First-principles data

CoMn<sub>3</sub>O<sub>8</sub> in R-3m, No. 166 by r2SCAN+U => other spins edge below the valence band top 0.11 eV, other spins edge above the conduction band bottom 0.26 eV